DFT (PBEsol) predicts that ScIr2Cd (Fm-3m) has a DOS within ~0.2 eV of E_F of 0.532 states/eV per atom, a mean carrier speed at the Fermi energy of 5.959 10⁵ m/s, an isotropic shear modulus μ (Hill approximation) of 64.24 GPa, an isotropic Young's modulus in the Voigt–Reuss–Hill (VRH) scheme of 173.0 GPa, an elastic stiffness coefficient c11 of 226.9 GPa and an elastic stiffness coefficient c12 of 168.8 GPa. r2SCAN+SOC gives scandium(III) selenide (Sc2Se3) (Immm) (using the Ag2Se3 cell parameters) a DOS within ~0.2 eV of E_F of 0.645 states/eV per atom. DFT-LDA gives Sr2TiGaN (P4/mmm) a DOS within ~0.2 eV of E_F of 0.840 states/eV per atom, a spin polarisation near the Fermi level of 60.27 % and a maximum local spin moment of 0.793 Bohr magnetons. mBEEF predicts that U3Si2C2 (I4/mmm) has a DOS within ~0.2 eV of E_F of 1.102 states/eV per atom, a spin polarisation near the Fermi level of 66.80 % and a maximum local spin moment of 2.051 Bohr magnetons. r2SCAN meta-GGA predicts that Zr2Ni4GaSb (P-3m1) (+2% uniaxial strain along [1-100], other dimensions held) has a DOS within ~0.2 eV of E_F of 0.518 states/eV per atom, a strain energy per atom of 4.999 meV per atom and a uniaxial stress σ (positive in tension) of 5.134 GPa. r2SCAN+rVV10 gives Si4CGe3 (P3m1) a DOS within ~0.2 eV of E_F of 0.104 states/eV per atom. rMS-RPBEl gives Ag5Cu3 (P4/mmm) (uniaxial [110] strain of -1.5%) a DOS within ~0.2 eV of E_F of 0.271 states/eV per atom. TM gives a (0001) film of Ti2VMo2 (about 14 Å thick (on the ordered crystal's own axes)) a DOS within ~0.2 eV of E_F of 1.221 states/eV per atom. DFT (PBEsol) predicts that a (001) slab of Ti2NbAl9 (Immm) (5.7 Å thick) has a DOS within ~0.2 eV of E_F of 0.802 states/eV per atom. r2SCAN meta-GGA gives MoIr5 (Cmmm) a DOS within ~0.2 eV of E_F of 0.673 states/eV per atom. DFT (PBEsol) predicts that Cs4PtO4 (C2/m) (+1.5% (001) biaxial strain) has a DOS within ~0.2 eV of E_F of 1.286 states/eV per atom, a strain energy per atom of 2.138 meV per atom and an average in-plane stress (σ_xx + σ_yy)/2 (tensile > 0) of 0.956 GPa. DFT-LDA gives LaAl2Si2 (P-3m1) a DOS within ~0.2 eV of E_F of 0.385 states/eV per atom. DFT-LDA gives RhCu2Al2 (Cm) (using the AgCu2Al2 cell parameters) a DOS within ~0.2 eV of E_F of 0.358 states/eV per atom. r2SCAN meta-GGA gives Y3CoZn2 (P4/mmm) (pressurized to 3 GPa) (remark: doubtful: the average over energy may be far from the value at the Fermi level itself, and can even change the other way) a DOS within ~0.2 eV of E_F of 0.630 states/eV per atom. r2SCAN meta-GGA predicts that HfZr3Pb2As2 (P3m1) has a DOS within ~0.2 eV of E_F of 0.723 states/eV per atom, an isotropic shear modulus μ (Hill approximation) of 32.04 GPa, an isotropic Young's modulus in the Voigt–Reuss–Hill (VRH) scheme of 87.24 GPa, an elastic stiffness coefficient c11 of 117.0 GPa, an elastic stiffness coefficient c12 of 95.42 GPa and an elastic stiffness coefficient c13 of 94.76 GPa. optB88-vdW predicts that YTaGe (P4/nmm) (remark: doubtful: the average over energy may be far from the value at the Fermi level itself, and can even change the other way) has a DOS within ~0.2 eV of E_F of 0.986 states/eV per atom.